Simulation summary

Crystal & Functional & Remark & Result \\
\hline
CoSi₂(111)/1L InSe contact & r²SCAN+rVV10 & - & unrelaxed W_sep 0.326 J/m²; interlayer distance 3.024 Å; contact work function 5.109 eV; E_vac(with sheet) − E_vac(without sheet) -0.373 eV \\
HfN(100)/1L HfSe₂ contact & r²SCAN+rVV10 & - & unrelaxed W_sep 1.71 J/m²; interlayer distance 2.76 Å; contact work function 2.29 eV; E_vac(with sheet) − E_vac(without sheet) 2.43 eV \\
TaS₂/1L ZrS₂ contact & r²SCAN+rVV10 & - & unrelaxed W_sep 0.260 J/m²; interlayer distance 3.26 Å; contact work function 6.12 eV; E_vac(with sheet) − E_vac(without sheet) -0.0414 eV \\
Sn(100)/1L Bi₂Te₃ contact & r²SCAN+rVV10 & - & unrelaxed W_sep 0.408 J/m²; interlayer distance 3.23 Å; contact work function 4.22 eV; E_vac(with sheet) − E_vac(without sheet) 0.184 eV \\
Cr(110)/1L Bi₂Te₃ contact & r²SCAN+rVV10 & the sheet didn't stay whole & unrelaxed W_sep 3.39 J/m²; interlayer distance 2.17 Å; contact work function 4.90 eV; E_vac(with sheet) − E_vac(without sheet) -0.480 eV \\
Ti₂CCl₂/1L MoSe₂ contact & r²SCAN+rVV10 & - & unrelaxed W_sep 0.282 J/m²; interlayer distance 3.37 Å; contact work function 4.62 eV; E_vac(with sheet) − E_vac(without sheet) 0.117 eV \\
Ag(100)/1L MoS₂ contact & r²SCAN+rVV10 & - & unrelaxed W_sep 0.772 J/m²; interlayer distance 2.602 Å; contact work function 4.360 eV \\
Bi(011̄2)/1L SnSe contact & r²SCAN+rVV10 & - & unrelaxed W_sep 0.449 J/m²; interlayer distance 3.25 Å; contact work function 4.04 eV; E_vac(with sheet) − E_vac(without sheet) 0.108 eV \\
Mg(0001)/1L PtS₂ contact & r²SCAN+rVV10 & the sheet didn't stay whole & unrelaxed W_sep 1.318 J/m²; interlayer distance 2.097 Å; contact work function 3.740 eV \\
Al(100)/1L BiOCl contact & r²SCAN+rVV10 & - & unrelaxed W_sep 0.232 J/m²; interlayer distance 3.45 Å; contact work function 4.45 eV; E_vac(with sheet) − E_vac(without sheet) 0.0105 eV \\
Ag(110)/1L arsenene contact & r²SCAN+rVV10 & - & unrelaxed W_sep 0.826 J/m²; interlayer distance 2.426 Å; contact work function 4.189 eV; E_vac(with sheet) − E_vac(without sheet) -0.040 eV \\
In(001)/1L PtSe₂ contact & r²SCAN+rVV10 & - & unrelaxed W_sep 0.525 J/m²; interlayer distance 2.90 Å; contact work function 4.07 eV \\
monolayer MoS2 on VSe2 & r²SCAN+rVV10 & - & unrelaxed W_sep 0.298 J/m²; interlayer distance 3.40 Å; contact work function 5.23 eV; E_vac(with sheet) − E_vac(without sheet) -0.0181 eV \\
Td-WTe₂/1L GeSe contact & r²SCAN+rVV10 & - & unrelaxed W_sep 0.324 J/m²; interlayer distance 3.31 Å; contact work function 4.64 eV; E_vac(with sheet) − E_vac(without sheet) 0.0921 eV \\
NiAl(110)/1L TiS₃ contact & r²SCAN+rVV10 & - & unrelaxed W_sep 0.833 J/m²; interlayer distance 2.51 Å; contact work function 4.88 eV; E_vac(with sheet) − E_vac(without sheet) -0.00924 eV \\
Cd(0001)/1L GeS contact & r²SCAN+rVV10 & - & unrelaxed W_sep 0.497 J/m²; interlayer distance 3.093 Å; contact work function 3.889 eV; E_vac(with sheet) − E_vac(without sheet) 0.111 eV \\